## Ba2P2TeO9 in P-1, (001) surface, ending in O over Ba, from the bulk band edges
DFT (r2SCAN) results
VBM depth below vacuum: 6.34 eV

## Sr2TaMoO6(110) slab in #87, O-terminated, with TaMoO2 beneath, from the bulk band edges
hybrid DFT (HSE06) results
VBM depth below vacuum: 4.04 eV